Computed values

CsTh2(PO4)3 (C2/c), p-type transport / r2SCAN with spin–orbit coupling / maximum S²σ/τ at room temperature 6.0 ×10¹⁰ W/(m K² s)
AlSe (P63/mmc), p-type transport / HSE06 with spin–orbit coupling / maximum S²σ/τ at room temperature 9.2 ×10¹⁰ W/(m K² s) / maximum S²σ/τ at 600 K 19 ×10¹⁰ W/(m K² s)
RhSbSe (P213), electrons / HSE06 with spin–orbit coupling / (S²σ/τ)_max at room temperature subject to abs(S) ≥ 100 μV/K 19 ×10¹⁰ W/(m K² s)
LaY2TaO7 (Cmcm), holes / r2SCAN with spin–orbit coupling / maximum S²σ/τ at room temperature 6.6 ×10¹⁰ W/(m K² s) / maximum S²σ/τ at 600 K 17 ×10¹⁰ W/(m K² s) / maximum S²σ/τ at 900 K 23 ×10¹⁰ W/(m K² s)
antiperovskite Sr3PbO (Pm-3m), conduction-band electrons / HSE06 with spin–orbit coupling / maximum S²σ/τ at room temperature 6.3 ×10¹⁰ W/(m K² s) / maximum S²σ/τ at 600 K 11 ×10¹⁰ W/(m K² s) / maximum S²σ/τ at 900 K 22 ×10¹⁰ W/(m K² s)
TeSe3O9 (Cc), conduction-band electrons / r2SCAN with spin–orbit coupling / maximum S²σ/τ at room temperature 5.3 ×10¹⁰ W/(m K² s) / maximum S²σ/τ at 600 K 6.7 ×10¹⁰ W/(m K² s) / maximum S²σ/τ at 900 K 6.1 ×10¹⁰ W/(m K² s)
LaYCu2O2Se2 (P4mm), conduction-band electrons / r2SCAN with spin–orbit coupling / (S²σ/τ)_max at room temperature subject to abs(S) ≥ 100 μV/K 2.4 ×10¹⁰ W/(m K² s) / (S²σ/τ)_max at T = 600 K subject to abs(S) ≥ 100 μV/K 26 ×10¹⁰ W/(m K² s)
BaCaAg2P2 (P-3m1), electrons / HSE06 with spin–orbit coupling / (S²σ/τ)_max at room temperature subject to abs(S) ≥ 100 μV/K 13 ×10¹⁰ W/(m K² s)
AgGa2AsSe2 (I-4m2), conduction-band electrons / r2SCAN with spin–orbit coupling (remark: The undoped crystal's own electrons and holes change the coefficient by 10 μV/K or more up to 10¹⁸ per cm³ at 600 K and up to 10¹⁸ at 900 K, and the second set's often at heavier doping and lower temperature too. Those values hang on the gap, and on giving electrons and holes the same relaxation time. r2SCAN usually makes a gap too narrow. HSE06 gives these bands a gap of 0.84 eV) / (S²σ/τ)_max at T = 900 K subject to abs(S) ≥ 100 μV/K 5.7 ×10¹⁰ W/(m K² s)
TiSnGeO6 (P-31c), holes / r2SCAN with spin–orbit coupling / maximum S²σ/τ at room temperature 16 ×10¹⁰ W/(m K² s) / maximum S²σ/τ at 600 K 31 ×10¹⁰ W/(m K² s) / maximum S²σ/τ at 900 K 37 ×10¹⁰ W/(m K² s)
monoclinic Ga2S3 (Cc), holes / HSE06 with spin–orbit coupling / maximum S²σ/τ at room temperature 10 ×10¹⁰ W/(m K² s) / maximum S²σ/τ at 600 K 22 ×10¹⁰ W/(m K² s) / maximum S²σ/τ at 900 K 29 ×10¹⁰ W/(m K² s)
MgAl2SiN4 (I-42m), holes / HSE06 with spin–orbit coupling / maximum S²σ/τ at room temperature 35 ×10¹⁰ W/(m K² s) / maximum S²σ/τ at 600 K 51 ×10¹⁰ W/(m K² s) / maximum S²σ/τ at 900 K 56 ×10¹⁰ W/(m K² s)
MgPt3O6 (Cmmm), conduction-band electrons / HSE06 with spin–orbit coupling / maximum S²σ/τ at room temperature 19 ×10¹⁰ W/(m K² s) / maximum S²σ/τ at 600 K 41 ×10¹⁰ W/(m K² s) / maximum S²σ/τ at 900 K 54 ×10¹⁰ W/(m K² s)
Ca(HF2)2 (Fddd), p-type transport / r2SCAN with spin–orbit coupling (remark: The holes are so heavy that they may hop rather than move in bands, which the calculation assumes) / maximum S²σ/τ at room temperature 11 ×10¹⁰ W/(m K² s) / maximum S²σ/τ at 600 K 20 ×10¹⁰ W/(m K² s) / maximum S²σ/τ at 900 K 22 ×10¹⁰ W/(m K² s)
CaAl2TiO6 (C2/c), electrons / r2SCAN with spin–orbit coupling (remark: The electrons are so heavy that they may hop rather than move in bands, which the calculation assumes) / maximum S²σ/τ at room temperature 3.8 ×10¹⁰ W/(m K² s) / maximum S²σ/τ at 600 K 3.1 ×10¹⁰ W/(m K² s) / maximum S²σ/τ at 900 K 2.5 ×10¹⁰ W/(m K² s)
BaS3 (P-421m), conduction-band electrons / HSE06 with spin–orbit coupling / maximum S²σ/τ at room temperature 6.0 ×10¹⁰ W/(m K² s) / maximum S²σ/τ at 600 K 22 ×10¹⁰ W/(m K² s) / maximum S²σ/τ at 900 K 40 ×10¹⁰ W/(m K² s)
Mg2SnO4 (Pbam), p-type transport / r2SCAN with spin–orbit coupling / maximum S²σ/τ at room temperature 22 ×10¹⁰ W/(m K² s) / maximum S²σ/τ at 600 K 49 ×10¹⁰ W/(m K² s) / maximum S²σ/τ at 900 K 60 ×10¹⁰ W/(m K² s)
ordered GeTe0.5S0.5 (P21/m), conduction-band electrons / HSE06 with spin–orbit coupling / (S²σ/τ)_max at room temperature subject to abs(S) ≥ 100 μV/K 8.8 ×10¹⁰ W/(m K² s)
Sr2GaGeN (P21/m), holes / HSE06 with spin–orbit coupling / (S²σ/τ)_max at room temperature subject to abs(S) ≥ 100 μV/K 8.6 ×10¹⁰ W/(m K² s)
CuPt-type In0.5Ga0.5P, p-type transport / HSE06 with spin–orbit coupling / (S²σ/τ)_max at room temperature subject to abs(S) ≥ 100 μV/K 8.8 ×10¹⁰ W/(m K² s) / (S²σ/τ)_max at T = 600 K subject to abs(S) ≥ 100 μV/K 31 ×10¹⁰ W/(m K² s)
stannite Cu2ZnGeSe4 (I-42m), holes / r2SCAN with spin–orbit coupling (remark: The undoped crystal's own electrons and holes change the coefficient by 10 μV/K or more up to 10¹⁹ per cm³ at 300 K, up to 10²⁰ at 600 K and up to 10²⁰ at 900 K, and the second set's often at heavier doping and lower temperature too. Those values, of which some even have their sign reversed, hang on the gap, and on giving electrons and holes the same relaxation time. r2SCAN usually makes a gap too narrow. HSE06 gives these bands a gap of 0.73 eV) / (S²σ/τ)_max at room temperature subject to abs(S) ≥ 100 μV/K 11 ×10¹⁰ W/(m K² s)
M'-type TbTaO4, conduction-band electrons / HSE06 hybrid DFT / maximum S²σ/τ at room temperature 11 ×10¹⁰ W/(m K² s) / maximum S²σ/τ at 600 K 24 ×10¹⁰ W/(m K² s) / maximum S²σ/τ at 900 K 32 ×10¹⁰ W/(m K² s)
Yb4Mg4Fe3H22 (P-43m), conduction-band electrons / HSE06 with spin–orbit coupling / maximum S²σ/τ at room temperature 13 ×10¹⁰ W/(m K² s) / maximum S²σ/τ at 600 K 39 ×10¹⁰ W/(m K² s) / maximum S²σ/τ at 900 K 64 ×10¹⁰ W/(m K² s)
Ca2MgAl2Si3O12 (P1), conduction-band electrons / r2SCAN with spin–orbit coupling / maximum S²σ/τ at room temperature 2.8 ×10¹⁰ W/(m K² s) / maximum S²σ/τ at 600 K 7.7 ×10¹⁰ W/(m K² s) / maximum S²σ/τ at 900 K 14 ×10¹⁰ W/(m K² s)